- Y3Sc2Ni5Sb5 (Imm2): r2SCAN meta-GGA cell volume (30 atoms) 605.4 Å³, volume per atom 20.18 Å³
- tetragonal NbHf2LuO8 (I-4m2): r2SCAN meta-GGA cell volume (24 atoms) 319.0 Å³, volume per atom 13.29 Å³
- cubic Al4As3P (P-43m): GFN1-xTB (tight binding) cell volume (8 atoms) 172.3 Å³
- monoclinic ScTe3 (P2_1/m): r2SCAN meta-GGA cell volume 249.5 Å³, number of formula units Z 2
- monoclinic Zn3BeO4 (Cm): MACE-MPA-0 (machine-learned potential) cell volume 175.2 Å³, number of formula units Z 2
- rhombohedral Ge2SSe (R-3m): DFT (PBEsol) cell volume (hexagonal axes, 12 atoms) 242.9 Å³
- monoclinic CrTiS4 (P2/m): rev-vdW-DF2 cell volume 105.8 Å³, number of formula units Z 1
- SmTa26C27 (P-3m1): r2SCAN meta-GGA cell volume (54 atoms) 609.1 Å³, volume per atom 11.28 Å³
- rhombohedral Co2PdSi4 (R-3m): DFT (PBEsol) cell volume (hexagonal axes, 21 atoms) 277.5 Å³
- NaCeS2 (R-3m): r2SCAN meta-GGA cell volume (hexagonal axes) 298.9 Å³, number of formula units Z 3, volume per atom 24.91 Å³
- Cs2HgIBr3 (Immm): mBEEF cell volume (14 atoms) 616.0 Å³
- trigonal DyLi7S5 (P3m1): r2SCAN meta-GGA cell volume (13 atoms) 228.4 Å³, volume per atom 17.57 Å³
- tetragonal MnTl2SiSe4 (I-42m): DFT (PBEsol) (remark: not the ground state) cell volume 402.7 Å³, number of formula units Z 2, volume per atom 25.17 Å³
- LaPb3 (Pm-3m): MACE-MPA-0 (machine-learned potential) cell volume 121.9 Å³, number of atoms in the cell 4
- rhombohedral TaCuSr2O6 (R-3): PBE0 cell volume (hexagonal axes, Z = 3) 363.0 Å³
- tetragonal Fe2TmSb2 (P4/nmm): DFT (PBE) cell volume (10 atoms) 195.1 Å³